First-principles data

When the InP0.75As0.25/Al0.3125In0.6875As heterojunction on a (001) InP substrate is calculated with HSE06 + spin-orbit coupling, the electron barrier from the first layer into the second is 0.084 eV, the hole barrier from the first layer into the second is -0.174 eV, the calculated first layer's gap is 1.094 eV and the calculated second layer's gap is 1.003 eV.

When the ZnSe/Hg0.4375Zn0.5625S0.8125Te0.1875 heterojunction on a (001) GaAs substrate is calculated with HSE06 + spin-orbit coupling, the electron barrier from the first layer into the second is -0.888 eV, the hole barrier from the first layer into the second is -0.165 eV, the calculated first layer's gap is 2.318 eV and the calculated second layer's gap is 1.266 eV.

When the In0.4375Ga0.5625As0.6875Sb0.3125/Al0.4375Ga0.5625As0.0625Sb0.9375 heterojunction on a (001) InAs substrate is calculated with HSE06 + spin-orbit coupling, the electron barrier from the first layer into the second is 0.972 eV, the hole barrier from the first layer into the second is -0.040 eV, the calculated first layer's gap is 0.200 eV and the calculated second layer's gap is 1.132 eV.

We ran HSE06 + spin-orbit coupling on the Al0.3125Ga0.6875As0.9375Sb0.0625/Al0.875In0.125As heterojunction on a (001) InP substrate and found that its electron barrier from the first layer into the second is 0.214 eV, its hole barrier from the first layer into the second is 0.422 eV, its calculated first layer's gap is 1.043 eV and its calculated second layer's gap is 1.679 eV.

When AlAs/Al0.8125Ga0.1875As on GaAs(001) is calculated with HSE06 + spin-orbit coupling, the electron barrier from the first layer into the second is 0.108 eV, the hole barrier from the first layer into the second is -0.112 eV, the calculated first layer's gap is 1.971 eV and the calculated second layer's gap is 1.967 eV.

When the InP/In0.625Al0.375As0.875P0.125 heterojunction on a (110) InP substrate is calculated with HSE06 + spin-orbit coupling, the electron barrier from the first layer into the second is 0.115 eV, the hole barrier from the first layer into the second is -0.234 eV, the calculated first layer's gap is 1.384 eV and the calculated second layer's gap is 1.266 eV.

We ran a dielectric-dependent hybrid + spin-orbit coupling on the YInO3/Y0.5Bi0.5Ga0.75Lu0.25O3 heterojunction on a (001) Y0.5Bi0.5Ga0.75Lu0.25O3 substrate (remark: this method failed a lab check: barrier for electrons) and found that its electron barrier from the first layer into the second is -0.118 eV.

We ran a dielectric-dependent hybrid + spin-orbit coupling on the KNbO3/Y0.5La0.5ScO3 heterojunction on a (001) SrTiO3 substrate (remark: this method failed a lab check: barrier for electrons) and found that its electron barrier from the first layer into the second is 3.456 eV.

When Ca0.5Pb0.5TiO3/YScO3 on KTaO3(001) is calculated with a dielectric-dependent hybrid + spin-orbit coupling (remark: this method failed a lab check: barrier for electrons), the electron barrier from the first layer into the second is 2.908 eV.

When the Ge0.96875Si0.03125/In0.1875Al0.8125As0.9375Sb0.0625 heterojunction on a (110) Ge substrate is calculated with HSE06 + spin-orbit coupling (remark: this method failed a lab check: barrier for electrons), the electron barrier from the first layer into the second is -0.0398 eV.

We ran HSE06 + spin-orbit coupling on AlAs0.4375Sb0.5625/AlSb on InAs(001) and found that its electron barrier from the first layer into the second is 0.283 eV, its hole barrier from the first layer into the second is -0.200 eV, its calculated first layer's gap is 1.336 eV and its calculated second layer's gap is 1.419 eV.

We ran HSE06 + spin-orbit coupling on the Al0.375Ga0.625As0.625P0.375/GaAs heterojunction on a (001) GaAs substrate and found that its electron barrier from the first layer into the second is -0.240 eV, its hole barrier from the first layer into the second is -0.335 eV, its calculated first layer's gap is 1.879 eV and its calculated second layer's gap is 1.304 eV.

We ran HSE06 + spin-orbit coupling on the AlSb0.5As0.5/AlSb0.25As0.75 heterojunction on a (110) InP substrate and found that its electron barrier from the first layer into the second is -0.060 eV, its hole barrier from the first layer into the second is 0.138 eV, its calculated first layer's gap is 1.520 eV and its calculated second layer's gap is 1.599 eV.

We ran HSE06 + spin-orbit coupling on the Cd0.375Zn0.625Se/Hg0.25Mg0.75S0.75Te0.25 heterojunction on a (001) InP substrate and found that its electron barrier from the first layer into the second is -0.004 eV, its hole barrier from the first layer into the second is 0.197 eV, its calculated first layer's gap is 1.795 eV and its calculated second layer's gap is 1.988 eV.

We ran HSE06 + spin-orbit coupling on the Al0.0625In0.9375P/In0.5625Ga0.4375As0.625P0.375 heterojunction on a (001) InP substrate and found that its electron barrier from the first layer into the second is -0.229 eV, its hole barrier from the first layer into the second is -0.356 eV, its calculated first layer's gap is 1.483 eV and its calculated second layer's gap is 0.899 eV.

When the GaSb/In0.4375Ga0.5625As0.5625Sb0.4375 heterojunction on a (001) In0.4375Ga0.5625As0.5625Sb0.4375 substrate is calculated with HSE06 + spin-orbit coupling, the electron barrier from the first layer into the second is -0.608 eV, the hole barrier from the first layer into the second is 0.329 eV, the calculated first layer's gap is 0.648 eV and the calculated second layer's gap is 0.368 eV.

We ran HSE06 + spin-orbit coupling on the Ga0.875Al0.125As/Al0.3125In0.6875P heterojunction on a (001) GaAs substrate and found that its electron barrier from the first layer into the second is 0.214 eV, its hole barrier from the first layer into the second is 0.483 eV, its calculated first layer's gap is 1.439 eV and its calculated second layer's gap is 2.137 eV.

We ran HSE06 + spin-orbit coupling on Al0.5Ga0.5Sb/In0.125Al0.125Ga0.75Sb on InAs(001) and found that its electron barrier from the first layer into the second is -0.319 eV, its hole barrier from the first layer into the second is -0.211 eV, its calculated first layer's gap is 1.177 eV and its calculated second layer's gap is 0.647 eV.

When In0.875Ga0.125As0.4375P0.5625/In0.4375Al0.5625As0.625P0.375 on InP(001) is calculated with HSE06 + spin-orbit coupling, the electron barrier from the first layer into the second is 0.659 eV, the hole barrier from the first layer into the second is 0.168 eV, the calculated first layer's gap is 0.939 eV and the calculated second layer's gap is 1.77 eV.

When the Ga0.3125In0.6875As/In0.375Al0.625As0.25P0.75 heterojunction on a (001) In0.5Al0.5As substrate is calculated with HSE06 + spin-orbit coupling, the electron barrier from the first layer into the second is 0.734 eV, the hole barrier from the first layer into the second is 0.514 eV, the calculated first layer's gap is 0.479 eV and the calculated second layer's gap is 1.73 eV.

When the GaAs/Al0.6875In0.3125P heterojunction on a (001) GaAs substrate is calculated with HSE06 + spin-orbit coupling, the electron barrier from the first layer into the second is -0.00485 eV, the hole barrier from the first layer into the second is 0.787 eV, the calculated first layer's gap is 1.30 eV and the calculated second layer's gap is 2.09 eV.

We ran a dielectric-dependent hybrid + spin-orbit coupling on β-Al0.25In0.25Ga1.5O3/β-Ga2O3 on β-Ga2O3(001) and found that its electron barrier from the first layer into the second is -0.003 eV, its calculated first layer's gap is 5.036 eV and its calculated second layer's gap is 5.041 eV.

When the In0.125Al0.1875Ga0.6875P/GaP heterojunction on a (001) GaP substrate is calculated with HSE06 + spin-orbit coupling, the electron barrier from the first layer into the second is 0.156 eV, the hole barrier from the first layer into the second is -0.039 eV, the calculated first layer's gap is 2.102 eV and the calculated second layer's gap is 2.218 eV.

When In0.0625Al0.9375As0.3125Sb0.6875/Al0.9375Ga0.0625Sb on GaSb(001) is calculated with HSE06 + spin-orbit coupling, the electron barrier from the first layer into the second is 0.128 eV, the hole barrier from the first layer into the second is -0.116 eV, the calculated first layer's gap is 1.411 eV and the calculated second layer's gap is 1.423 eV.

When the Cd0.625Zn0.375Se/MgTe0.25Se0.75 heterojunction on a (001) MgTe0.25Se0.75 substrate is calculated with HSE06 + spin-orbit coupling, the electron barrier from the first layer into the second is 1.08 eV, the hole barrier from the first layer into the second is 0.329 eV, the calculated first layer's gap is 1.53 eV and the calculated second layer's gap is 2.94 eV.

We ran HSE06 + spin-orbit coupling on the Ge0.96875Si0.03125/AlP0.4375As0.5625 heterojunction on a (110) GaAs substrate (remark: this method failed a lab check: barrier for electrons) and found that its electron barrier from the first layer into the second is -0.119 eV.

When Si0.875Sn0.125/Si0.5Ge0.5 on Si0.5Ge0.5(001) is calculated with HSE06 + spin-orbit coupling, the electron barrier from the first layer into the second is 0.162 eV, the hole barrier from the first layer into the second is -0.037 eV, the calculated first layer's gap is 0.844 eV and the calculated second layer's gap is 0.968 eV.

We ran HSE06 + spin-orbit coupling on the AlP0.875As0.125/Ga0.75Al0.25P heterojunction on a (001) Ga0.75Al0.25P substrate and found that its electron barrier from the first layer into the second is 0.477 eV, its hole barrier from the first layer into the second is -0.324 eV, its calculated first layer's gap is 2.087 eV and its calculated second layer's gap is 2.239 eV.

When the Ga0.6875Al0.3125P/ZnS heterojunction on a (110) ZnS substrate is calculated with HSE06 + spin-orbit coupling (remark: this method failed a lab check: barrier for electrons), the electron barrier from the first layer into the second is 0.320 eV.

We ran HSE06 + spin-orbit coupling on the GaSb0.375As0.625/In0.4375Al0.375Ga0.1875As heterojunction on a (001) In0.9375Al0.0625P substrate and found that its electron barrier from the first layer into the second is -0.0202 eV, its hole barrier from the first layer into the second is 0.576 eV, its calculated first layer's gap is 0.691 eV and its calculated second layer's gap is 1.25 eV.

We ran HSE06 + spin-orbit coupling on the GaSb0.375As0.625/Ga0.6875In0.3125As heterojunction on a (001) GaSb0.375As0.625 substrate and found that its electron barrier from the first layer into the second is -0.359 eV, its hole barrier from the first layer into the second is 0.311 eV, its calculated first layer's gap is 0.766 eV and its calculated second layer's gap is 0.719 eV.

When the Ge0.875Si0.125/Ge0.5Si0.5 heterojunction on a (001) Ge0.5Si0.5 substrate is calculated with HSE06 + spin-orbit coupling, the electron barrier from the first layer into the second is -0.204 eV, the hole barrier from the first layer into the second is 0.396 eV, the calculated first layer's gap is 0.777 eV and the calculated second layer's gap is 0.968 eV.